DFT results

Within r²SCAN, Eu3(OH)F5 [Cm] is found to have a volume of the unit cell (Z = 2) of 300.6 Å³.
Within SCAN+rVV10, Sn2PbS2I2 [C2/m] is found to have a volume of the unit cell of 471.0 Å³ and a number of atoms in the cell of 14.
Within r²SCAN+U, the zinc nickel oxide ZnNi3O7 [R-3] is found to have a volume of the unit cell (hexagonal axes) of 661.3 Å³, a number of formula units Z of 6 and a volume per atom of 10.02 Å³.
Within rVV10, the tin lead oxide SnPbO3 [R-3] (remark: doubtful: it relaxed to a cell whose proportions differ from the given one's by over 8%) is found to have a volume of the unit cell (hexagonal axes, 30 atoms) of 496.3 Å³.
the potassium gallium vanadium oxide KGaV2O7 [P21/c] was studied in r²SCAN+U, where its volume of the unit cell (44 atoms) equals 657.4 Å³ and its volume per atom equals 14.94 Å³.
the manganese nickel sulfide MnNiS2 [R-3m] was studied in PET-OMat-S (machine-learned potential), where its volume of the unit cell (hexagonal axes, Z = 3) equals 174.3 Å³.
Within MEAM (force field), Fe3CoNi2 intermetallic [C2/m] (remark: doubtful: it relaxed to a cell whose proportions differ from the given one's by over 8%) is found to have a volume of the unit cell (Z = 2) of 138.0 Å³ and a volume per atom of 11.50 Å³.
Within r²SCAN, V2Au3 intermetallic [I4/mmm] is found to have a volume of the unit cell (10 atoms) of 157.4 Å³.
Fe3SSe2 [P-3m1] was studied in GGA-PBE, where its volume of the unit cell (12 atoms) equals 179.4 Å³.
rock-salt EuS [Fm-3m] was studied in PBE+D3, where its volume of the unit cell equals 191.4 Å³, its number of atoms in the cell equals 8 and its volume per atom equals 23.92 Å³.
Ni6Au3ZnCu2 intermetallic [C2/m] was studied in r²SCAN (remark: doubtful), where its volume of the unit cell equals 302.7 Å³ and its number of atoms in the cell equals 24.
Within GGA-PBEsol, Ac4O4BrCl3 [I4mm] is found to have a volume of the unit cell (24 atoms) of 509.6 Å³.
Within GGA-PBE, NbMo intermetallic [Cmmm] is found to have a volume of the unit cell (4 atoms) of 67.04 Å³.
Within r²SCAN, CaMg2Pd intermetallic [Cmcm] is found to have a volume of the unit cell (16 atoms) of 369.1 Å³ and a volume per atom of 23.07 Å³.
YInV2O8 [I-4m2] was studied in PET-MAD-S 1.6 (machine-learned potential), where its volume of the unit cell (24 atoms) equals 306.2 Å³.
V3Ag2 intermetallic [Fmmm] was studied in N12, where its volume of the unit cell equals 296.3 Å³ and its number of formula units Z equals 4.
the barium copper tin oxide BaCuSnO4 [I4mm] was studied in SevenNet-l3i5 (machine-learned potential), where its volume of the unit cell equals 196.9 Å³ and its number of formula units Z equals 2.
the zirconium titanium selenide ZrTi3Se8 [R-3m] was studied in LDA, where its volume of the unit cell (hexagonal axes) equals 782.2 Å³ and its number of formula units Z equals 3.
Within r²SCAN, Ti2PdAg [Fm-3m] is found to have a volume of the unit cell (16 atoms) of 266.7 Å³.
Within GGA-PBEsol, BeZn2S2Te [P3m1] is found to have a volume of the unit cell of 121.4 Å³ and a number of atoms in the cell of 6.
Within vdW-DF-C09, L10 PdZn is found to have a volume of the unit cell of 27.34 Å³ and a number of formula units Z of 1.
Within r²SCAN, the barium palladium germanide BaPd9Ge2 [I41/amd] is found to have a volume of the unit cell (48 atoms) of 818.9 Å³.
Within MACE-MPA-0 (machine-learned potential), Bi2GeO5 [Cmc21] is found to have a volume of the unit cell (Z = 4) of 487.7 Å³ and a volume per atom of 15.24 Å³.
SmAsTe [Pnma] was studied in HSE06+D3, where its volume of the unit cell (Z = 4) equals 296.6 Å³ and its volume per atom equals 24.72 Å³.
Within GGA-PBEsol, the molybdenum carbide MoC [F-43m] is found to have a volume of the unit cell of 100.0 Å³ and a number of formula units Z of 4.
Within r²SCAN+U, the gallium vanadium oxide GaV2O5 [P-1] is found to have a volume of the unit cell of 492.5 Å³ and a number of atoms in the cell of 48.
In5AlN4Sb2 [P3m1] was studied in r²SCAN, where its volume of the unit cell equals 230.6 Å³ and its number of formula units Z equals 1.
Within GGA-PBEsol, Rh2GeSb [Pmc21] is found to have a volume of the unit cell (8 atoms) of 133.7 Å³.
FePt8 intermetallic [I4/mmm] was studied in r²SCAN, where its volume of the unit cell equals 270.4 Å³, its number of atoms in the cell equals 18 and its volume per atom equals 15.02 Å³.
BaSr3Ca4Sn4 intermetallic [Pm] was studied in PET-MAD-S 1.6 (machine-learned potential), where its volume of the unit cell equals 429.6 Å³ and its number of formula units Z equals 1.
Within HSE06+D3, Fe2P-type Pt2Ge [P-62m] is found to have a volume of the unit cell of 131.8 Å³ and a number of formula units Z of 3.
Within GGA-PBEsol, Sn3GeO8 [Immm] is found to have a volume of the unit cell of 276.3 Å³ and a number of formula units Z of 2.